First-principles data

the barium magnesium oxide BaMgO$_2$ (space group P4/nmm) was studied in DFT-r2SCAN, where its unit-cell volume (Z = 2) equals 120.4 Å³.
SrPtZn (space group P-6m2) was studied in WC, where its unit-cell volume (Z = 1) equals 68.63 Å³.
Pt3Ge2 (space group Cmcm) was studied in PET-OMat-S (machine-learned potential), where its unit-cell volume equals 331.7 Å³, its number of formula units Z equals 4 and its volume per atom equals 16.59 Å³.
rock-salt ZnO (space group Fm-3m) was studied in DFT-r2SCAN, where its unit-cell volume equals 77.68 Å³ and its number of atoms in the cell equals 8.
Within DFT-r2SCAN, the Y-Mo-Mn compound YMo$_2$Mn (space group P$\bar{1}$) is found to have a unit-cell volume of 1398 Å³ and a number of atoms in the cell of 72.
tetragonal PtS was studied in PET-MAD-S 1.6 (machine-learned potential), where its unit-cell volume equals 74.53 Å³ and its number of atoms in the cell equals 4.
the Ni-Co compound Ni$_3$Co (space group P6$_3$/mmc) was studied in DFT-r2SCAN, where its unit-cell volume (8 atoms) equals 84.73 Å³ and its volume per atom equals 10.59 Å³.
Within DFT-PBEsol, Pb2Cd3SeTe4 (space group Cm) is found to have a unit-cell volume of 708.2 Å³, a number of atoms in the cell of 20 and a volume per atom of 35.41 Å³.